Within DFT-r2SCAN, CuAlSeS (I2_12_12_1) is found to have a lattice thermal conductivity along a at 300 K by the Boltzmann equation in r2SCAN of 5.19 W/(m K), a lattice thermal conductivity along b at 300 K by the Boltzmann equation in r2SCAN of 5.00 W/(m K), a lattice thermal conductivity along c at 300 K by the Boltzmann equation in r2SCAN of 5.11 W/(m K), a free path beyond which half of the heat is carried at 300 K by the Boltzmann equation in r2SCAN of 144.5 nm, a mean lattice thermal conductivity with one isotope of each element at 300 K by the Boltzmann equation in r2SCAN of 5.13 W/(m K) and a share of the heat-carrying phonons' scattering that is by four-phonon collisions at 300 K by the Boltzmann equation in r2SCAN of 13.8 %.
Within DFT-r2SCAN, Al4C2SeS (I-4) is found to have a lattice thermal conductivity along a at 300 K by the Boltzmann equation in r2SCAN of 32.61 W/(m K), a lattice thermal conductivity along b at 300 K by the Boltzmann equation in r2SCAN of 32.61 W/(m K), a lattice thermal conductivity along c at 300 K by the Boltzmann equation in r2SCAN of 34.96 W/(m K), a free path beyond which half of the heat is carried at 300 K by the Boltzmann equation in r2SCAN of 160.4 nm, a mean lattice thermal conductivity with one isotope of each element at 300 K by the Boltzmann equation in r2SCAN of 35.89 W/(m K) and a share of the heat-carrying phonons' scattering that is by four-phonon collisions at 300 K by the Boltzmann equation in r2SCAN of 3.6 %.
ε-VO(PO4) (Cc) was studied in DFT-r2SCAN, where its lattice thermal conductivity along a at 300 K by the Boltzmann equation in r2SCAN equals 7.98 W/(m K), its lattice thermal conductivity along b at 300 K by the Boltzmann equation in r2SCAN equals 3.57 W/(m K), its lattice thermal conductivity along c at 300 K by the Boltzmann equation in r2SCAN equals 6.90 W/(m K), its free path beyond which half of the heat is carried at 300 K by the Boltzmann equation in r2SCAN equals 21.6 nm, its mean lattice thermal conductivity with one isotope of each element at 300 K by the Boltzmann equation in r2SCAN equals 5.36 W/(m K) and its share of the heat-carrying phonons' scattering that is by four-phonon collisions at 300 K by the Boltzmann equation in r2SCAN equals 15.2 %.